Crystal & Space group & Theory & Unit cell volume [Å³] & Number of formula units Z & Volume per atom [Å³] \\
\hline
Ba2ZrSnO6 & P4/mmm & PBEsol & 144.2 & 1 & 14.42 \\